DFT results

Sc4Ni2CuGa (#166); r2SCAN meta-GGA; position of the reflectivity dip: 620 nm; R at the reflectance dip: 33 %
ScZrN2 (#166); r2SCAN meta-GGA; position of the reflectivity dip: 490 nm; R at the reflectance dip: 2 %
BaCuSb2 (#63); r2SCAN+rVV10; position of the reflectivity dip: 520 nm; R at the reflectance dip: 40 %
SrCuGa2 (#63); r2SCAN meta-GGA; position of the reflectivity dip: 530 nm; R at the reflectance dip: 46 %
Hf4BCS2 (P2/m); r2SCAN meta-GGA; position of the reflectivity dip: 570 nm; R at the reflectance dip: 32 %
Sc3MoC3 (#63); r2SCAN meta-GGA; position of the reflectivity dip: 410 nm; R at the reflectance dip: 36 %
Ni3RhAl4 (P4/mmm); r2SCAN meta-GGA; position of the reflectivity dip: 560 nm; R at the reflectance dip: 38 %
Sr2Pd3Ag (#166); r2SCAN meta-GGA; position of the reflectivity dip: 740 nm; R at the reflectance dip: 50 %
Sr2MgIr4Sb3 (#115); r2SCAN meta-GGA; position of the reflectivity dip: 620 nm; R at the reflectance dip: 49 %
La2Au3ZnIn4 (P-4m2); r2SCAN meta-GGA; position of the reflectivity dip: 410 nm; R at the reflectance dip: 45 %
CaPdGa2 (#63); r2SCAN meta-GGA; position of the reflectivity dip: 520 nm; R at the reflectance dip: 49 %
Ag5AuTe4 (#12); r2SCAN+rVV10; position of the reflectivity dip: 700 nm; R at the reflectance dip: 38 %